Calculated properties

ZrAl3-type Pd3In (space group I4/mmm) | DFT (r2SCAN) | cell volume 256.8 Å³ | number of atoms in the cell 16
CoTiSi (space group Pnma, #62) | DFT (r2SCAN) | unit cell volume (Z = 4) 154.4 Å³ | volume per atom 12.87 Å³
Ti2NbZn (space group I4/mmm) | vdW-DF2 | cell volume (Z = 2) 139.4 Å³
InKTe2 (space group I4/mcm, #140) | r2SCAN+rVV10 | unit cell volume 545.4 Å³ | number of atoms in the cell 16 | volume per atom 34.09 Å³